Calculations on Im-3m Cs(110) on R-3m B(11-20), fit 3 with r2SCAN+rVV10 yield a shortest distance across of 2.90 Å and an interface dipole of -1.93 eV.

With r2SCAN meta-GGA, we obtain for Ni<sub>2</sub>Pt (space group Cm) a states at Fermi level with spin-orbit coupling of 0.96 per eV per atom and a cohesive energy with spin-orbit coupling of 4.78 eV/atom.

With r2SCAN and r2SCAN+rVV10, we obtain for alpha-V2O5 (space group Pmmn) an electronic permittivity of 5.26, an ionic permittivity of 12.9, a refractive index of 2.29, a birefringence of 0.507, a reflectance below the gap of 0.154 and an electronic polarisability of 12.1 Å³ per formula unit. In the lab, V2O5 (Pmmn) shows an electronic permittivity of 4 and a refractive index of 2.42.

With HSEsol, we obtain for the (100) BaHAt surface (space group P4/nmm) (7.1-Å-thick slab) a calculated band gap of 3.7 eV.

With Eliashberg theory (on r2SCAN's linear response, with PBEsol's spin-orbit correction), we obtain for Hf<sub>2</sub>MoAl<sub>3</sub> (space group R-3m) a Sommerfeld coefficient γ in r2SCAN, with any correction for spin-orbit coupling of 11.74 mJ/(mol K²), a superconducting temperature by anisotropic Eliashberg theory in r2SCAN, with any correction for spin-orbit coupling of 0.7 K, an electron-phonon coupling λ of 0.43, a superconducting temperature by isotropic Eliashberg theory of 0.5 K, a London penetration depth without defects in r2SCAN, with any correction for spin-orbit coupling of 63 nm and a coherence length without defects in r2SCAN, with any correction for spin-orbit coupling of 759 nm.

Calculations on Ti<sub>2</sub>Sb<sub>3</sub>S<sub>4</sub> (space group P2<sub>1</sub>/m) with r2SCAN+D4 yield a bulk modulus of 35 GPa.

With r2SCAN+rVV10, we obtain for SrZrSe<sub>3</sub> (space group Pnma) a rms displacement along one axis at 298 K (Sr) of 0.112 Å, a rms displacement along one axis at 298 K (Zr) of 0.094 Å and a rms displacement along one axis at 298 K (Se) of 0.093 Å.

Calculations on Ca<sub>2</sub>IrCu (space group P4/mmm) with r2SCAN meta-GGA yield an electrons per atom (filled shells, Ir 5d) of 8.7, a band centre from the Fermi level (filled shells, Ir 5d) of -1.86 eV, an electrons per atom (filled shells, Cu 3d) of 9.9 and a band centre from the Fermi level (filled shells, Cu 3d) of -2.73 eV.